DFT results

At the DFT (PBEsol) level, monoclinic MnCo2Ni3 (#12) shows a unit cell volume of 128.7 Å³ and a number of atoms in the cell of 12.

According to r2SCAN meta-GGA, Pd7In5 (C2/m) has a volume of the unit cell (Z = 2) of 409.7 Å³.

At the r2SCAN meta-GGA level, triclinic Cu4Mo3WO14 (#1) shows a unit cell volume of 270.0 Å³ and a number of formula units Z of 1.

According to DFT (PBEsol), CV2 (P-3m1) has a unit cell volume (Z = 1) of 31.71 Å³ and a volume per atom of 10.57 Å³.

At the r2SCAN meta-GGA level, K2NiF4-type La2CoO4 shows a unit cell volume of 190.3 Å³, a number of atoms in the cell of 14 and a volume per atom of 13.59 Å³.

According to DFT (PBEsol), orthorhombic Y2S2Se (#44) has a volume of the unit cell of 260.7 Å³ and a number of atoms in the cell of 10.

According to r2SCAN+rVV10, Rb2AuGaCl6 (P1) has a cell volume of 300.0 Å³ and a number of formula units Z of 1.

At the r2SCAN meta-GGA level, Cr12AlGaGe2 (Fm-3) shows a unit cell volume of 749.8 Å³, a number of formula units Z of 4 and a volume per atom of 11.72 Å³.

According to r2SCAN+D4, triclinic HS2O4Cl3 (#2) has a volume of the unit cell of 374.2 Å³ and a number of atoms in the cell of 20.

At the r2SCAN meta-GGA level, tetragonal Ag (#139) shows a conventional cell volume of 34.93 Å³, a number of atoms in the cell of 2 and a volume per atom of 17.47 Å³.

According to r2SCAN meta-GGA, Sc8RuZn2 (C2/m) has a volume of the unit cell of 459.8 Å³, a number of formula units Z of 2 and a volume per atom of 20.90 Å³.

According to r2SCANh, seligmannite PbCuAsS3 has a volume of the unit cell (24 atoms) of 554.9 Å³ and a volume per atom of 23.12 Å³.

According to GFN1-xTB (tight binding), rhombohedral graphite (C) has a volume of the conventional unit cell (hexagonal axes, 6 atoms) of 50.75 Å³ and a volume per atom of 8.458 Å³.

At the r2SCAN+U level, monoclinic BaCuFeF7 (#9) shows a unit cell volume (Z = 4) of 527.2 Å³.

According to RPBE, orthorhombic SiWO4 (#65) has a conventional cell volume (Z = 2) of 117.1 Å³.

At the PET-MAD-S 1.6 (machine-learned potential) level, NaSi (Pm-3m) shows a volume of the unit cell of 40.70 Å³ and a number of atoms in the cell of 2.